DFT results

When the (111) surface of orthorhombic Y2SiP [Cmcm] is calculated with r2SCAN+rVV10, the work function Φ is 3.57 eV.
When a (110) slab of TiMnRhGe (about 13 Å thick, with Pb for the outermost Ge) is calculated with r2SCAN (remark: doubtful: the cells may be in different spin or electronic states, so their differences needn't come from the stated change), the work function Φ is 4.17 eV.
We ran r2SCAN on the (101) surface of tetragonal CsAgF3 [I4/mcm] (outermost layer a half-occupied layer of CsF, subsurface F) and found that its work function Φ is 5.88 eV.
We ran r2SCAN on the (331) surface of IrAl2 [Fm-3m] and found that its work function Φ is 4.45 eV.
We ran r2SCAN on the (11-2) surface of Ru3Ir7 [C2/m] and found that its work function Φ is 5.35 eV.
We ran r2SCAN on the (21-31) surface of rhombohedral Mg2IrCu3 [R-3m] and found that its work function Φ is 3.98 eV.
When the (110) surface of tetragonal TaMn4Al3 [P4/mmm] (4.2 Å film) is calculated with HSE06, the work function Φ is 4.56 eV.
When the (11-21) surface of hexagonal Sc3Ru3As2P [P-62m] (outermost layer RuP, subsurface Sc) is calculated with r2SCAN, the work function Φ is 4.15 eV.
When the (010) surface of orthorhombic CoSe2 [Pnnm] (11.4 Å film) is calculated with LDA, the work function Φ is 5.36 eV.
When the (110) surface of orthorhombic Pt3Pb2Se2 [Cmcm] (outermost layer Se, subsurface Pb) is calculated with r2SCAN, the work function Φ is 4.29 eV.
When the (011) surface of Ba3Pt4In4 [Immm] (ending in Ba over In and Pt) is calculated with r2SCAN, the work function Φ is 2.45 eV.
We ran r2SCAN on the (010) surface of orthorhombic MnRhAs2 [Pmc21] (outermost layer As, subsurface Mn) and found that its work function Φ is 4.89 eV.
When the (0001) surface of hexagonal WB4 [P63/mmc] (outermost layer B, subsurface B and W) is calculated with r2SCAN, the work function Φ is 4.87 eV.
We ran r2SCAN on the (103) surface of ZrMoN2 [Pnma] and found that its work function Φ is 3.80 eV.
When the (109) surface of tetragonal Pt4Au5 [I4/mmm] is calculated with r2SCAN+rVV10, the work function Φ is 5.53 eV.
We ran r2SCAN on the (10-11) surface of rhombohedral ZrNbC2 [R-3m] (outermost layer Zr, subsurface C) and found that its work function Φ is 3.00 eV.
When the (10-12) surface of hexagonal Ca5CuPb3 [P63/mcm] is calculated with PBEsol, the work function Φ is 3.27 eV.
We ran r2SCAN+rVV10 on the (111) surface of In4PbBi3 [I4/mcm] and found that its work function Φ is 4.11 eV.
We ran r2SCAN+rVV10 on the (10-16) surface of Na7Cd2 [P-3m1] and found that its work function Φ is 2.77 eV.
We ran r2SCAN on the (01-12) surface of rhombohedral YMg2Ni9 [R-3m] (outermost layer 3 Ni, subsurface Mg) and found that its work function Φ is 4.35 eV.
When the (01-18) surface of MgHf2Rh4Zn [R-3m] (ending in MgHf2Rh4Zn over MgHf2Rh4Zn) is calculated with r2SCAN, the work function Φ is 4.33 eV.
We ran r2SCAN on the (311) surface of NiAlSi [Cmce] (no spin) and found that its work function Φ is 4.59 eV.
We ran r2SCAN on the (011) surface of orthorhombic LaRh5Si2 [Immm] (outermost layer La, subsurface Rh) and found that its work function Φ is 2.88 eV.
When the (112) surface of orthorhombic Gd2Ni2Zn [Immm] is calculated with r2SCAN, the work function Φ is 3.29 eV.
We ran HSE06 on the (001) surface of CrB-type MnB (8.8 Å film) and found that its work function Φ is 4.42 eV.
We ran SG4 on the (001) surface of orthorhombic PdAu2In6 [Immm] (6.9 Å film) and found that its work function Φ is 4.16 eV.
When the (10-10) surface of trigonal YAl2Si2 [P-3m1] (outermost layer Y, subsurface AlSi) is calculated with r2SCAN, the work function Φ is 2.74 eV.
When the (123) surface of Ta6Nb5Rh [Immm] is calculated with r2SCAN, the work function Φ is 4.59 eV.
We ran r2SCAN+rVV10 on the (110) surface of tetragonal ZnSiBi2 [I-42d] and found that its work function Φ is 4.35 eV.
When the (100) surface of monoclinic Ni3PdSi4 [P21/m] (outermost layer a half-occupied layer of Si, subsurface Si and Si) is calculated with r2SCAN, the work function Φ is 4.85 eV.
When the (311) surface of cubic Mn3Pt [Pm-3m] (6.5 Å film) is calculated with HSEsol (remark: doubtful), the work function Φ is 4.06 eV.
We ran r2SCAN on the (001) surface of tetragonal Co3ZnGa2 [P4/mmm] (outermost layer Co, subsurface Ga) and found that its work function Φ is 4.54 eV.